zinc-blende CdTe (space group F-43m), Ni on Cd's site
functional: r2SCAN+rVV10 with HSE06 band edges
remark: further charges may be stable
no. of unpaired electrons for defect charge 0: 2
no. of unpaired electrons for defect charge -1: 1

AsNS<sub>2</sub>F<sub>6</sub> (space group C2/m, #12), pressure: 1 GPa
functional: HSE06+D3(BJ)
lowest zone-center optical phonon frequency (negative if imaginary): 59.99 1/cm

Ba3LaAg4 (space group Pm)
functional: r2SCAN
mean atoms-in-molecules (AIM) basin volume for Ba: 32.4 Å³
mean atoms-in-molecules (AIM) basin volume for La: 30.6 Å³
mean atoms-in-molecules (AIM) basin volume for Ag: 35.8 Å³

LaYSeS (space group R3m, #160)
functional: r2SCAN
V<sub>zz</sub>(La): -1.68 ×10²¹ V/m²
asymmetry parameter of the electric field gradient at La: 0.00
modulus of the lanthanum nuclear quadrupole coupling e²Qq/h: 8.36 MHz
highest La NQR frequency: 1.79 MHz
V<sub>zz</sub>(Y): 0.37 ×10²¹ V/m²
asymmetry parameter of the electric field gradient at Y: 0.00

ZnGeP<sub>2</sub>(110) (I-42d) on a Sr<sub>3</sub>BiN(110) (Pm-3m) substrate
functional: r2SCAN+rVV10
work of separation (WoS): 0.90 J/m2
minimum interfacial distance: 3.01 Å

MnAu<sub>3</sub> (space group I4/mmm, #139)
functional: HSE06
magnetization M: 1.1 μB/atom

Bi<sub>2</sub>CdF<sub>12</sub> (space group P-1, #2)
functional: r2SCAN+rVV10
calculated E<sub>g</sub>: 3.1 eV

orthorhombic oxovanadium(IV) sulfate
functional: r2SCAN+U
energy above the hull (EAH): 0.0 meV/atom
theoretical density: 3.29 g/cm^3
observed: VO(SO4) (α, P4/n): density = 3.36 g/cm³ (powder, X-ray density)